Calculated properties

- Br4Cl2NiRb2 (No. 139): r2SCAN+U+rVV10 absorption cross section per unit volume of a small sphere in water from 400 to 700 nm 13 μm²/μm³, absorption cross section per unit volume of a small sphere in water from 700 to 1350 nm 22 μm²/μm³
- MgSc2S3 (Pnma): DFT-r2SCAN absorption cross section per unit volume of a small sphere in water from 400 to 700 nm 30 μm²/μm³, absorption cross section per unit volume of a small sphere in water from 700 to 1350 nm 18 μm²/μm³